Computed values

ZnMnS2 [P3m1, #156] by r2SCAN and HSE06 → maximum TSM electromechanical coupling k² 1.1 %, maximum effective transverse piezoelectric coefficient e31,f 0.22 C/m², highest figure of merit for piezoelectric energy harvesting 0.67 GPa
potassium hypochromate [Fmm2, #42] by r2SCAN+U and HSE06 → maximum TSM electromechanical coupling k² 4.8 %, maximum effective transverse piezoelectric coefficient e31,f 0.34 C/m², highest figure of merit for piezoelectric energy harvesting 1.4 GPa
La4MnOSe6 [P6_3mc, #186] by r2SCAN and HSE06 → maximum TSM electromechanical coupling k² 3.8 %, maximum effective transverse piezoelectric coefficient e31,f 0.40 C/m², highest figure of merit for piezoelectric energy harvesting 0.77 GPa
MgGa2GeN4 [I-42m, #121] by r²SCAN → maximum TSM electromechanical coupling k² 2.1 %, maximum effective transverse piezoelectric coefficient e31,f 0.58 C/m², highest figure of merit for piezoelectric energy harvesting 3.9 GPa
YInSe2 [R3m, #160] by r2SCAN+rVV10 and r2SCAN → maximum TSM electromechanical coupling k² 2.6 %, maximum effective transverse piezoelectric coefficient e31,f 0.56 C/m², highest figure of merit for piezoelectric energy harvesting 0.74 GPa
ZnMnSe2 [P3m1, #156] by r2SCAN and PBEsol+U → maximum TSM electromechanical coupling k² 0.4 %, maximum effective transverse piezoelectric coefficient e31,f 0.12 C/m², highest figure of merit for piezoelectric energy harvesting 0.17 GPa
Sr3Ta6Si4O26 [P-62m] by r²SCAN → maximum TSM electromechanical coupling k² 4.6 %, maximum effective transverse piezoelectric coefficient e31,f 1.35 C/m², highest figure of merit for piezoelectric energy harvesting 6.7 GPa
Mg4Te3S [Pmm2] by r2SCAN+rVV10 and r2SCAN → maximum TSM electromechanical coupling k² 2.5 %, maximum effective transverse piezoelectric coefficient e31,f 0.20 C/m², highest figure of merit for piezoelectric energy harvesting 0.59 GPa